Simulation summary

Compound; Space group; Case; Method; Phonon-limited electrical resistivity at 300 K (r2SCAN, including any spin-orbit correction) [μΩ cm]; Conduction-electron mean free path at 300 K calculated with r2SCAN plus any correction for spin-orbit interaction [nm]
Ca2LiMgN2; R3m, #160; spin-orbit: if heavy; phonons alone in r2SCAN, at 300 K; 11.35; 42.1